Computed values

[PET-OMat-S (machine-learned potential)] hexagonal Ti6AgGe [P-6m2, No. 187]: volume of the unit cell (Z = 1) = 133.2 Å³
[SevenNet-l3i5 (machine-learned potential)] InTl2 [I4/mmm]: volume of the unit cell (Z = 2) = 181.9 Å³